## GaP, O-Cd pair (OP–CdGa)
HSE06 results
total magnetic moment in charge state 0: 0 μ_B
total magnetic moment in charge state -2: 0 μ_B

## Li2ScGaSe2Te2 [P1]
r2SCAN results
remark: doubtful: it includes the strain energy of another functional's geometry
heat of formation: -1.12 eV per atom

## NaGdF4 [P1]
r2SCAN results
modulus of elasticity in shear: 42 GPa
Young's modulus of elasticity: 108 GPa

## ZrTiSnS$_6$ [Cm]
rVV10 results
heat of formation: -1.17 eV per atom

## Ge(110) with a PtGe$_2$ overlayer
r²SCAN with HSE06 band edges results
Schottky barrier to the conduction band: 0.74 eV
Schottky barrier to the valence band: -0.08 eV

## CdIn$_2$Cl$_2$F$_2$ [C2/m]
r²SCAN+rVV10 results
heat of formation: -1.66 eV per atom

## Na$_2$MnSiO$_4$ [Pc], evaluated at temperature T = 600 K
r²SCAN+U results
third- to second-order force ratio F$_3$/F$_2$ in percent at classical thermal displacements: 24
percentage of the inverse lifetime of heat-carrying phonons due to four-phonon collisions: 20
tunnelling contribution as a percentage of thermal conductivity: 24

## ordered SrHf$_{0.75}$Zr$_{0.25}$O$_3$ [P$\bar{1}$]
HSE06 results
computed E$_{gap}$ with SO coupling: 5.61 eV

## Cu$_6$CdFe$_2$Sn$_3$S$_{12}$ [I$\bar{4}$]
r2SCAN results
magnetic moment: 0.00 μ_B/atom

## PbO$_2$ [I4$_1$/amd]
r2SCAN results
elastic constant C$_{11}$: 190 GPa
elastic constant C$_{12}$: 50.6 GPa
elastic constant C$_{13}$: 96.4 GPa
elastic constant C$_{33}$: 142 GPa
elastic constant C$_{44}$: 16.6 GPa
elastic constant C$_{66}$: 21.4 GPa

## Fe$_3$(SO$_4$)$_2$(OH)$_5$·2H$_2$O [P1]
r²SCAN+U+rVV10 and HSE06 results
wavenumber of the most intense infrared band: 1753 1/cm
I$_{IR}$ of the strongest band: 2496 km/mol
combined IR intensity of all vibrational modes: 29495 km/mol
highest polar LO phonon frequency: 3718 1/cm

## HfO2 [Pca21], Fe on Hf's site
r²SCAN with HSE06 band edges results
zero-phonon transition energy for hole capture by the q = -2 defect: 3.60 eV
reorganisation energy λ for hole capture by a centre of charge -2: 0.87 eV
mean phonon energy ħω for hole capture at q = -2: 68 meV
lower bound on the Huang–Rhys factor S for hole capture in charge state -2: 12.8
vertical emission energy for radiative hole capture by the -2 state: 2.73 eV